Simulation summary

Compound, Space group, Theory, Result
Mg2ZnI6, C2/m, PET-OMat-S+D3(BJ) (machine-learned potential), cell volume V (18 atoms) 592.0 Å³; volume per atom 32.89 Å³
Ga15MnAs15Se, "Cm, monoclinic", r²SCAN, conventional cell volume (Z = 2) 1469 Å³
Au3TaSe4, P-43m, r²SCAN+rVV10, unit-cell volume 217.6 Å³; number of formula units Z 1
CaMg3B4, P-6m2, GGA-PBEsol, cell volume 108.2 Å³; number of formula units Z 1; volume per atom 13.53 Å³